crystal & symmetry & system & lab value & functional & remark & result \\
\hline
Zn4P6N12Te & I-43m & - & - & r2SCAN & - & maximum phonon frequency 1161 cm-1; phonon band center 540 cm-1; Debye temperature from the first moment of the phonon density of states 1036 K; maximum phonon gap width Δω$_{max}$ 46 cm-1; zero-point vibrational energy 100.4 meV atom⁻¹; constant-volume specific heat (Cv, 298 K) 0.466 J/g·K \\
TcCs$_3$H$_8$ & No. 121 & - & - & r2SCAN & - & minimum Tc–H interatomic distance 1.68 Å; minimum Cs–H interatomic distance 2.95 Å \\
Nb3S5Te & Cm & - & - & rVV10 & - & ρ 4.855 g/cm³; mean nearest-neighbor separation 2.534 Å; lattice parameter along the a axis 5.928 Å; length of lattice vector b 10.26 Å; cell parameter along the c axis 6.629 Å; ∠(a, c) of the conventional cell 106.1 ° \\
Mo$_5$W$_5$V$_2$ & No. 12 & - & - & r2SCAN & - & EFG V$_{zz}$ (V) -0.33 ×10²¹ V/m²; (V$_{xx}$ − V$_{yy}$)/V$_{zz}$ at the V site 0.44; abs(C$_Q$) for V 0.417 MHz; highest pure quadrupole resonance frequency of vanadium 0.088 MHz \\
CeSF & P4/nmm & - & - & PBEsol+SOC & - & D(E) averaged from about 0.2 eV below to about 0.2 eV above E$_F$ 2.271 states/eV per atom; largest on-site spin moment 0.810 Bohr magnetons; magnitude of the largest atomic orbital magnetic moment 0.922 Bohr magnetons \\
Zn$_9$Cu$_2$Mg & No. 191 & - & - & r2SCAN & - & minimum Cu–Zn interatomic distance 2.41 Å; nearest-neighbour spacing d(Mg–Mg) 2.83 Å \\
TiSi$_3$C$_4$ & No. 156 & under 2.5 GPa & - & r2SCAN & - & frequency of the lowest Γ-point optical mode (negative values denote imaginary frequencies) 117.5 cm-1; average lattice thermal conductivity at 300 K 142.1 W m-1 K-1; basal-plane (⊥ c) lattice thermal conductivity at T = 300 K 184.5 W m-1 K-1; κ$_{ph}$ ∥ c at 300 K 57.36 W m-1 K-1; isotropic average of the lattice thermal conductivity tensor at 300 K in the absence of isotopic disorder 161.7 W m-1 K-1 \\
MgHgSn2As4 & I-4 & - & - & r2SCAN+rVV10 & - & Mg-projected mean phonon frequency 244 cm-1; Hg-projected mean phonon frequency 61 cm-1; Sn-projected mean phonon frequency 133 cm-1; As-projected mean phonon frequency 164 cm-1 \\
In$_4$AuAg & No. 123 & - & - & r2SCAN & - & formation energy -0.18 eV/atom \\
glassy Al-Y-Hf-O-N (cation ratio Al:Y:Hf = 42:32:26, N/(N+O) = 0.35) & - & - & - & r2SCAN+rVV10 & a learned potential made the glass & harmonic phonon specific heat at 100 K 0.155 J/g·K; harmonic phonon specific heat at 150 K 0.238 J/g·K; harmonic phonon specific heat at 200 K 0.307 J/g·K; harmonic phonon specific heat at 250 K 0.360 J/g·K; harmonic phonon specific heat at 300 K 0.400 J/g·K; harmonic phonon specific heat at 400 K 0.452 J/g·K \\
CuPtHf & No. 63 & - & - & r2SCAN & - & reflectance at 450 nm 39 %; reflectance at 550 nm 46 %; reflectance at 633 nm 51 %; reflectance at 650 nm 53 % \\
PtNi$_3$ & No. 62 & - & Ni0.75Pt0.25 (alloy): saturation moment per atom 0.44 μB & r2SCAN+SOC & - & magneto-crystalline anisotropy energy density K$_{MCA}$ 2.26 MJ/m³; MAE 0.23 meV per magnetic atom; anisotropy field 8.7 T; magnetic hardness parameter √(K/(μ₀M_s²)) 2.59; upper limit of the energy product 84 kJ/m³; spin-only saturation magnetization μ₀M_s 0.65 T \\
Zn$_4$Ba$_4$N & No. 139 & - & - & r2SCAN & - & Ba 5d projected DOS at the Fermi level (states/eV per Ba atom) 1.02; Zn 3d projected DOS at the Fermi level (states/eV per Zn atom) 0.007; N 2p projected DOS at the Fermi level (states/eV per N atom) 0.18 \\
ZnNiCr4Se8 & F-43m & - & - & r2SCAN & - & logarithmic derivative of the magnetic moment with respect to volume 0.51 \\
Al$_7$Li & No. 225 & spin-orbit: if heavy & - & isotropic Eliashberg theory in r2SCAN & - & r2SCAN-based isotropic Migdal–Eliashberg critical temperature corrected for spin-orbit interaction where applicable 0.5 K \\
Ni$_2$PdFeMn$_2$ & No. 99 & - & - & PBEsol+DMFT & - & maximum long-time d-shell magnetic moment in the paramagnetic phase 3.766 Bohr magnetons; highest instantaneous on-site magnetic moment of the d electrons 3.878 Bohr magnetons \\
ZnAu$_2$Cd & No. 123 & - & - & AM05 & - & calculated VBM–CBM gap 0.00 eV \\
GaLi$_2$BS$_4$ & No. 82 & - & - & HSE06 & - & atomic volume 17.4 A^3/atom \\
InBSb$_2$ & No. 21 & - & - & PBEsol & without LO-TO splitting & ω$_{max}$(Γ) 462 cm-1 \\
Nb2FeSi2 & C2/m & - & - & r2SCAN & - & bulk elastic modulus 190 GPa \\
monoclinic strontium metaniobate & - & point defect O$_{i}$, growth conditions giving the lowest defect formation energy & - & r2SCAN with HSE06 band edges & - & E$_{form}$ (E$_F$ at midgap) 2.24 eV \\
Ca$_7$Ba$_{11}$B$_{12}$N$_{24}$ & No. 12 & - & - & r2SCAN+rVV10 & - & ρ 4.16 g/cm³; decomposition energy ΔE$_d$ (compound minus competing phases) 1 meV atom⁻¹; crystal binding energy relative to isolated atoms 5.60 eV/atom \\
Y6WO12 & R-3 & at 600 K & - & r2SCAN & - & wavenumber below which vibrational modes carry 50% of the heat current 62 cm-1; wavenumber below which vibrational modes carry 90% of the heat current 208 cm-1 \\
Ru0.75Re0.25 & P63/mmc & random alloy & - & r2SCAN & - & atomic volume 13.8 A^3/atom \\